Q: What does r²SCAN give for trigonal Nd2O2Se (P-3m1) (temperature: 600 K)?
A: The κ_L along a is 6.9 W/m-K, the b-axis lattice thermal conductivity is 6.9 W/m-K and the κ_L along c is 4.7 W/m-K.

Q: What does r²SCAN with HSE06 band edges give for crystalline Re3Ti on amorphous ZrO2 with 4.5 O/nm² between them (remark: a learned potential made the glass; doubtful)?
A: The p-SBH is 3.767 eV.